{"compound": "InNbTaC", "space_group": "P-6m2", "method": "r2SCAN", "ab-plane electron-phonon resistivity at room temperature [μΩ·cm]": 18.98, "c-axis electron-phonon resistivity at room temperature [μΩ·cm]": 43.91, "electron-phonon mass enhancement parameter λ": 0.394, "electronic MFP λe (T = 300 K) [nm]": 6.714}
{"compound": "Ta2NbMo3", "space_group": "R-3m", "system": "on the lattice of Hf2NbMo3", "method": "r2SCAN", "ab-plane electron-phonon resistivity at room temperature [μΩ·cm]": 30.14, "c-axis electron-phonon resistivity at room temperature [μΩ·cm]": 35.82, "electron-phonon mass enhancement parameter λ": 0.518, "electronic MFP λe (T = 300 K) [nm]": 4.464}
{"compound": "Al3Pd2Y", "space_group": "P6/mmm", "system": "using the YCu2Al3 cell parameters", "method": "r2SCAN", "ab-plane electron-phonon resistivity at room temperature [μΩ·cm]": 16.27, "c-axis electron-phonon resistivity at room temperature [μΩ·cm]": 10.20, "electron-phonon mass enhancement parameter λ": 0.410, "electronic MFP λe (T = 300 K) [nm]": 10.17}